formula & symmetry & method & remark & net magnetic moment per f.u. [μ_B] \\
\hline
LiCa3O & Pm-3m & r2SCAN & - & 0.00 \\
CuMo6Te8 & P-1 & r2SCAN & - & 0.00 \\
Sn5Te4 & C2 & r²SCAN+rVV10 & - & 0.00 \\
Bi2Mg2Sr & P-3m1 & r²SCANh & - & 0.00 \\
GaNi3 & Pm-3m & PBEsol & - & 0.74 \\
NiAlF6 & R-3 & LDA & other calculations of this phase find no net moment & 0.98 \\
NiZnSrO3 & Cmcm & r²SCAN+U & - & 0.00 \\
WVZr4N6 & C2/m & r2SCAN & not the ground state & 2.48 \\
GeOF2 & Cc & rev-vdW-DF2 & - & 0.00 \\
In2TaO5 & I4/m & r2SCAN & - & 0.00 \\
Fe4Ca4O11 & P1 & r2SCAN & - & 7.92 \\
Zn2HgAuAs2Br2 & Pmma & r2SCAN & - & 0.00 \\